Computed values

- InCo4Y in F-43m: DFT-r2SCAN density 8.20 g/cm³, energy relative to competing phases 111 meV atom⁻¹, cohesive energy 4.34 eV atom⁻¹, DOS(EF) 1.15 per eV per atom
- V2CrIr4Zn in P4/mmm: DFT-r2SCAN density 15.00 g/cm³, energy relative to competing phases 17 meV atom⁻¹, cohesive energy 5.78 eV atom⁻¹, DOS(EF) 0.49 per eV per atom
- NaBi3S2 in P-3m1: DFT-r2SCAN density 7.19 g/cm³, energy relative to competing phases 157 meV atom⁻¹, cohesive energy 2.73 eV atom⁻¹
- LaPdSb in P63/mmc, no spin: DFT-PBE density 7.90 g/cm³, cohesive energy 4.68 eV atom⁻¹, DOS(EF) 0.22 per eV per atom
- TiMgH4 in P4/mmm: DFT-r2SCAN density 2.64 g/cm³, energy relative to competing phases 44 meV atom⁻¹, cohesive energy 2.98 eV atom⁻¹, DOS(EF) 0.01 per eV per atom
- SmFe4P12 in Im-3: DFT-r2SCAN density 5.27 g/cm³, energy relative to competing phases 17 meV atom⁻¹, DOS(EF) 0.37 per eV per atom
- CdClF in Pnma: r2SCAN+D4 density 4.99 g/cm³, energy relative to competing phases 49 meV atom⁻¹
- VRuO2F6 in Pc: r2SCAN+U density 3.44 g/cm³, energy relative to competing phases 29 meV atom⁻¹
- ZrTl4O4 in P42/m: r2SCAN+rVV10 density 8.95 g/cm³, energy relative to competing phases 36 meV atom⁻¹, cohesive energy 4.66 eV atom⁻¹
- L12 Pd3Sn in Pm-3m: DFT-PBEsol density 11.59 g/cm³, nearest-neighbor distance averaged over all atoms 2.810 Å, length of lattice vector a 3.974 Å, average distance from the Pd site to its 12 nearest neighbors 2.810 Å; vs measured: a = 3.978 Å (ordered Cu3Au type)
- LiCl3 in C2/m: r2SCAN+rVV10 density 2.21 g/cm³, cohesive energy 2.49 eV atom⁻¹
- Rh2Ga in P-62m: DFT-PBE density 10.35 g/cm³, cohesive energy 4.95 eV atom⁻¹, DOS(EF) 1.34 per eV per atom
- LaTeBr in P4/nmm: r2SCAN+D4 density 6.25 g/cm³, energy relative to competing phases 29 meV atom⁻¹
- CoZrNb2S6 in P6322: DFT-r2SCAN density 4.81 g/cm³, energy relative to competing phases 62 meV atom⁻¹, cohesive energy 5.38 eV atom⁻¹, DOS(EF) 0.41 per eV per atom
- Ir2BaBP in I4mm: DFT-r2SCAN density 9.99 g/cm³, cohesive energy 5.97 eV atom⁻¹, DOS(EF) 0.235 per eV per atom
- Li2PdH6 in Fm-3m: DFT-r2SCAN density 2.82 g/cm³, energy relative to competing phases 44 meV atom⁻¹